Calculated properties

Compound, Symmetry, Functional, Remark, Total magnetic moment [μB/formula unit]
Y4AsS2, Cmcm, r2SCAN, -, 0.00
sodium beryllium fluoride (NaBe2F5), "P321, trigonal", r2SCAN+rVV10, -, 0.00
lanthanum chromium nickel oxide (La2CrNiO6), "Fm-3m, cubic", LDA, another spin order may be lower, 4.00
HfSnO3, Pnma, r2SCAN, -, 0.00
Co3Nb3Ge2Si, "P-62m, hexagonal", PBEsol, another spin order may be lower, 1.43
MgSrCaFeO6, F-43m, PBEsol, another spin order may be lower, 4.0
U3Zr5N8, R-3m, r2SCAN, the magnetic order is undecided, 5.05
tantalum vanadium selenide (TaVSe5), "I4mm, tetragonal", PBE, another spin order may be lower, 0.83